DFT results

Q: What does r²SCAN give for Hf₂ScN₃(101̄0) (space group P3̄m1) (5.5 Å thick film)?
A: The γ_surf is 3.1 J/m^2.

Task: estimate the r²SCAN result for Co₂Sc₇Te₂(011) (space group Imm2).
Answer: γ_surf 0.8 J/m^2

Task: estimate the HSE06 result for TiSc₄O₄Se₄(100) (space group C2/m) (19.7 Å thick film) (remark: doubtful: it includes the strain energy of another functional's geometry).
Answer: γ_surf 0.9 J/m^2

Task: estimate the r²SCAN result for Mn₃Ta(011̄2) (space group P3m1).
Answer: γ_surf 2.6 J/m^2

Q: What does r²SCAN give for Li₂SiSb(100) (space group P4/mmm)?
A: The γ_surf is 0.4 J/m^2.

Task: estimate the r²SCAN+rVV10 result for Tc₂VGe(311) (space group Fm3̄m).
Answer: γ_surf 3.0 J/m^2

Q: What does GGA-PBEsol give for Ru₃TiP₂(010) (space group Pmc2₁) (13.6 Å thick film)?
A: The γ_surf is 2.5 J/m^2.

Q: What does r²SCAN+rVV10 give for Ge₄TeSe₃(110) (space group Pmn2₁)?
A: The γ_surf is 0.3 J/m^2.

Task: estimate the r²SCAN result for chalcopyrite copper aluminium disulphide(101) (space group I4̄2d).
Answer: γ_surf 0.6 J/m^2

Q: What does r²SCAN give for the (0001) surface of HfRu3Ga2 (space group P-3m1) (ending in half a plane of Ru over Ga)?
A: The γ_surf is 2.4 J/m^2.

Q: What does r²SCAN give for Ni₂SrP₄(101) (space group Fddd) (NSP calculation)?
A: The γ_surf is 0.8 J/m^2.

Task: estimate the r²SCAN result for gadolinium scandium oxide(112̄0) (space group P6₃cm).
Answer: γ_surf 1.1 J/m^2

Q: What does r²SCAN give for Pd₅CoTi₂(110) (space group I4/mmm)?
A: The γ_surf is 2.0 J/m^2.

Q: What does r²SCAN give for BeMgSi₂As₄(103) (space group I4̄) (remark: may be polar)?
A: The γ_surf is 0.9 J/m^2.

Task: estimate the GGA-PBEsol result for the (110) surface of antiperovskite Sc3AlC (space group Pm-3m).
Answer: γ_surf 1.9 J/m^2

Q: What does r²SCAN give for NaGeN(0001) (space group P6₃mc) (remark: may be polar)?
A: The γ_surf is 0.9 J/m^2.

Task: estimate the r²SCAN result for Mo₃N₂(101̄1) (space group R3̄m) (N-terminated, with Mo beneath).
Answer: γ_surf 2.6 J/m^2

Task: estimate the GGA-PBEsol result for Hf₃Sc₂N₄(101̄1) (space group P3̄m1) (5.4 Å thick film).
Answer: γ_surf 2.4 J/m^2

Q: What does r²SCAN+rVV10 give for the (203) surface of Ag2Mn4GeTe3 (space group P-4m2)?
A: The γ_surf is 0.5 J/m^2.

Task: estimate the r²SCAN result for the (100) surface of Rb2BeZnP2 (space group Pmma).
Answer: γ_surf 0.5 J/m^2

Task: estimate the r²SCAN result for Cu₁₅Ca₂Li₂(101̄4) (space group R3̄m).
Answer: γ_surf 1.4 J/m^2

Q: What does PET-OMAD-S (machine-learned potential) give for the (100) surface of TiTaMo4 (space group Cmmm) (6.7 Å film)?
A: The γ_surf is 2.8 J/m^2.

Task: estimate the r²SCAN result for the (150) surface of Mg2Zn3O5 (space group Pna21).
Answer: γ_surf 1.3 J/m^2

Task: estimate the r²SCAN+rVV10 result for rubidium cadmium tribromide(001) (space group Pnma) (Br-terminated, with Cd beneath).
Answer: γ_surf 0.4 J/m^2